Computed values

(110) Ti4HfTe4 surface (I4/m, No. 87)
functional: PET-MAD, on a structure that it relaxed and DFT didn't
ΔE_ads of H* (MLFF energy, MLFF-optimised geometry): -0.52 eV
adsorption energy E_ads of OH (structure optimized and energy computed with a machine-learning interatomic potential): -1.37 eV
hydrogen adsorption energy minus OH adsorption energy, relaxed and evaluated with a machine-learning interatomic potential: 0.84 eV

(001) Bi3Pd2Ni2Sb surface (Pmm2, No. 25)
functional: learned potential, on a structure that it relaxed and DFT didn't
ΔE_ads of H* (MLFF energy, MLFF-optimised geometry): -0.33 eV
ΔE_ads of O* (MLFF energy, MLFF-optimised geometry): 1.04 eV
MLIP adsorption energy difference (H minus O) at MLIP-optimized geometries: -1.37 eV